Q: What does r²SCAN+rVV10 give for amorphous C56Si35H9 at 2.384 g/cm³ (remark: a learned potential made the glass)?
A: The elastic modulus is 212.622 GPa, the average bond length is 1.843 Å, the formation energy is 0.329 eV/atom and the calculated pressure is -5.157 GPa.

Task: estimate the r²SCAN+rVV10 result for amorphous B65H35 at 1.476 g/cm³ (remark: a learned potential made the glass).
Answer: elastic modulus 83.742 GPa, mean coordination number (MCN) 6.066, average bond length 1.785 Å, formation energy 0.062 eV/atom and calculated pressure -0.354 GPa